DFT results

NbTiH₄ (space group P4/mmm) / DFT-PBEsol / volume of the unit cell (Z = 1) 43.98 Å³
Au₆PdCoMn (space group Cm) / HISS / cell volume (18 atoms) 299.6 Å³ / volume per atom 16.65 Å³
AgLaO₃ (space group Pm3̄m) / MACE-MPA-0 (machine-learned potential) / volume of the unit cell (5 atoms) 68.38 Å³ / volume per atom 13.68 Å³
Sc₂BC₂ (space group I4/mmm) / DFT-r2SCAN / unit-cell volume 118.4 Å³ / number of formula units Z 2